Computed values

DFT-PBEsol gives Nb a cell volume (2 atoms) of 35.10 Å³. RPBE gives Bi7O5F11 (C2) a cell volume V of 772.3 Å³ and a number of atoms in the cell of 46. DFT-r2SCAN gives Zn2GeS4 (I-4) a unit-cell volume of 289.2 Å³, a number of formula units Z of 2 and a volume per atom of 20.66 Å³. DFT-PBEsol gives PdCo2 (P63/mmc) a volume of the conventional unit cell of 73.30 Å³ and a number of atoms in the cell of 6. DFT-r2SCAN predicts that La4LuSc3O12 (P-1) has a unit cell volume of 274.4 Å³ and a number of formula units Z of 1. DFT-HSE06 gives Sr3Al2O6 (C2/c) a cell volume of 640.2 Å³ and a number of formula units Z of 4. vdW-DF-C09 predicts that rhombohedral AlF3 has a volume of the conventional unit cell (hexagonal axes, Z = 6) of 244.0 Å³ and a volume per atom of 10.17 Å³. DFT-r2SCAN gives Pd4AgAu2 (P1) a conventional cell volume of 223.3 Å³ and a number of formula units Z of 2. DFT-r2SCAN predicts that Ca3SiO5 (R3m) has a cell volume V (hexagonal axes, 81 atoms) of 1031 Å³. TM gives BaPtCuZn (R3m) a unit cell volume (hexagonal axes, Z = 3) of 269.4 Å³. DFT-r2SCAN predicts that Sc5As3 (P63/mcm) has a unit cell volume (16 atoms) of 310.1 Å³. DFT-r2SCAN gives Sr3Au3Ga8 (C2/m) a volume of the conventional unit cell of 581.8 Å³ and a number of formula units Z of 2. DFT-PBE predicts that InBAsSb (R3m) has a volume of the conventional unit cell (hexagonal axes) of 285.7 Å³, a number of atoms in the cell of 12 and a volume per atom of 23.81 Å³. DFT-r2SCAN predicts that ordered Ba0.5Sr0.5Ag2 (Immm) has a cell volume V of 338.7 Å³ and a number of atoms in the cell of 12. DFT-PBEsol gives Cs3TaO8 (I-42m) a volume of the conventional unit cell of 446.3 Å³ and a number of atoms in the cell of 24. PBE+D3(BJ) gives AlBAsSb (R3m) a cell volume V (hexagonal axes) of 251.2 Å³ and a number of formula units Z of 3.